First-principles data

Crystal  Space group  Method  Result
Y8NiAl7O24  P-1  r²SCAN0  conventional cell volume 402.4 Å³; number of formula units Z 1
GaS  R-3m  LDA  cell volume V (hexagonal axes, 12 atoms) 249.9 Å³
ordered Ga0.4Al0.6Sb0.8As0.2  Imm2, #44  PBEsol  cell volume (20 atoms) 553.5 Å³; volume per atom 27.68 Å³
Mg14CrVO16  P4/mmm  r²SCAN+U  cell volume V 302.4 Å³; number of atoms in the cell 32; volume per atom 9.450 Å³
As1 Cu1 Pt1 Se2  Cmc21, #36  r²SCAN+rVV10  cell volume V 384.6 Å³; number of formula units Z 4
FrKCl2  R-3m  r²SCAN+D3(BJ)  unit cell volume (hexagonal axes) 443.2 Å³; number of formula units Z 3
ZrO2 (zirconia)  Cmcm, #63  PBE  unit-cell volume (Z = 12) 924.1 Å³
F6 Ga1 K2 Li1  Fm-3m, #225  r²SCAN  unit cell volume 497.7 Å³; number of atoms in the cell 40